Calculations on Zn3TeS2 (Cc) with DFT-r2SCAN yield a phonon entropy Sph(50 K) of 24.0 J/(mol K), a phonon entropy Sph(100 K) of 69.6 J/(mol K), a phonon entropy Sph(200 K) of 145.8 J/(mol K), a phonon entropy Sph(298 K) of 199.2 J/(mol K), a phonon entropy Sph(600 K) of 300.0 J/(mol K) and a phonon entropy Sph(1000 K) of 375.0 J/(mol K).
Calculations on ScNb3P6O24 (R3) with DFT-r2SCAN yield a phonon entropy Sph(50 K) of 41 J/(mol K), a phonon entropy Sph(100 K) of 139 J/(mol K), a phonon entropy Sph(200 K) of 354 J/(mol K), a phonon entropy Sph(298 K) of 547 J/(mol K), a phonon entropy Sph(600 K) of 996 J/(mol K) and a phonon entropy Sph(1000 K) of 1387 J/(mol K).
Calculations on Cs2NiF6 (cesium hexafluoronickelate(IV)) (Fm-3m) with r2SCAN+U yield a phonon entropy Sph(50 K) of 49.5 J/(mol K), a phonon entropy Sph(100 K) of 110.7 J/(mol K), a phonon entropy Sph(200 K) of 205.2 J/(mol K), a phonon entropy Sph(298 K) of 275.4 J/(mol K), a phonon entropy Sph(600 K) of 417.6 J/(mol K) and a phonon entropy Sph(1000 K) of 528.3 J/(mol K).
Calculations on cubic double perovskite IrYBa2O6 with DFT-r2SCAN yield a phonon entropy Sph(50 K) of 23 J/(mol K), a phonon entropy Sph(100 K) of 76 J/(mol K), a phonon entropy Sph(200 K) of 175 J/(mol K), a phonon entropy Sph(298 K) of 251 J/(mol K), a phonon entropy Sph(600 K) of 408 J/(mol K) and a phonon entropy Sph(1000 K) of 532 J/(mol K).
Calculations on AgYCaTe2Se (Cmcm) with r2SCAN+rVV10 yield a phonon entropy Sph(50 K) of 41.4 J/(mol K), a phonon entropy Sph(100 K) of 109.2 J/(mol K), a phonon entropy Sph(200 K) of 200.4 J/(mol K), a phonon entropy Sph(298 K) of 258.0 J/(mol K), a phonon entropy Sph(600 K) of 361.2 J/(mol K) and a phonon entropy Sph(1000 K) of 437.4 J/(mol K).
Calculations on YCu3O6H6Cl3 (P-3m1) with DFT-r2SCAN yield a phonon entropy Sph(50 K) of 36 J/(mol K), a phonon entropy Sph(100 K) of 110 J/(mol K), a phonon entropy Sph(200 K) of 245 J/(mol K), a phonon entropy Sph(298 K) of 357 J/(mol K), a phonon entropy Sph(600 K) of 600 J/(mol K) and a phonon entropy Sph(1000 K) of 806 J/(mol K).
With DFT-r2SCAN, we obtain for ZrAg2TeO6 (R-3) a phonon entropy Sph(50 K) of 23 J/(mol K), a phonon entropy Sph(100 K) of 74 J/(mol K), a phonon entropy Sph(200 K) of 167 J/(mol K), a phonon entropy Sph(298 K) of 240 J/(mol K), a phonon entropy Sph(600 K) of 394 J/(mol K) and a phonon entropy Sph(1000 K) of 516 J/(mol K).
With DFT-r2SCAN, we obtain for BiInTeO6 (P-31c) a phonon entropy Sph(50 K) of 19.8 J/(mol K), a phonon entropy Sph(100 K) of 57.6 J/(mol K), a phonon entropy Sph(200 K) of 131.4 J/(mol K), a phonon entropy Sph(298 K) of 194.4 J/(mol K), a phonon entropy Sph(600 K) of 330.3 J/(mol K) and a phonon entropy Sph(1000 K) of 440.1 J/(mol K).
Calculations on Mn2MoP12 (C2/c) with DFT-r2SCAN yield a phonon entropy Sph(50 K) of 4 J/(mol K), a phonon entropy Sph(100 K) of 39 J/(mol K), a phonon entropy Sph(200 K) of 154 J/(mol K), a phonon entropy Sph(298 K) of 264 J/(mol K), a phonon entropy Sph(600 K) of 495 J/(mol K) and a phonon entropy Sph(1000 K) of 680 J/(mol K).
Calculations on VCu2KS4 (Ama2) with DFT-r2SCAN yield a phonon entropy Sph(50 K) of 36.8 J/(mol K), a phonon entropy Sph(100 K) of 92.8 J/(mol K), a phonon entropy Sph(200 K) of 186.4 J/(mol K), a phonon entropy Sph(298 K) of 253.6 J/(mol K), a phonon entropy Sph(600 K) of 384.8 J/(mol K) and a phonon entropy Sph(1000 K) of 484.8 J/(mol K).
Calculations on Ga2PdY (Cmcm) with DFT-r2SCAN yield a phonon entropy Sph(50 K) of 15.2 J/(mol K), a phonon entropy Sph(100 K) of 52.4 J/(mol K), a phonon entropy Sph(200 K) of 110.0 J/(mol K), a phonon entropy Sph(298 K) of 147.2 J/(mol K), a phonon entropy Sph(600 K) of 215.6 J/(mol K) and a phonon entropy Sph(1000 K) of 266.4 J/(mol K).
Calculations on CrInO4 (Cmcm) with r2SCAN+U yield a phonon entropy Sph(50 K) of 8.4 J/(mol K), a phonon entropy Sph(100 K) of 30.6 J/(mol K), a phonon entropy Sph(200 K) of 78.6 J/(mol K), a phonon entropy Sph(298 K) of 118.8 J/(mol K), a phonon entropy Sph(600 K) of 206.4 J/(mol K) and a phonon entropy Sph(1000 K) of 278.4 J/(mol K).